Simulation summary

Crystal  Symmetry  System  Theory  Work function [eV]  experiment
(001)-oriented Os2LaSi2 surface  No. 139  outermost layer half a plane of La, subsurface Si  r2SCAN  2.04  -
(110)-oriented NbTi4C3N2 surface  No. 139  -  r2SCAN  3.37  -
(10-11)-oriented Au4PdSr surface  No. 187  outermost layer Pd, subsurface SrAu2  r2SCAN  3.86  -
Ti3AsN  Cmcm  (130) surface  r2SCAN  3.80  -
B20 NiSi  P213  (111) surface, ending in Si over 3 Ni  r2SCAN  5.16  NiSi (Pnma): work function = 4.84 eV (approximate value)
(10-10)-oriented GaCoZr surface  No. 189  slab thickness = 19.8 Å  r2SCAN  4.04  -
(010)-oriented Sn2Zr surface  No. 70  outermost layer Sn, subsurface Zr  r2SCAN  4.42  -
Ti2Pd3  Cmcm  (100) surface, 21.1 Å film  PBEsol  4.86  -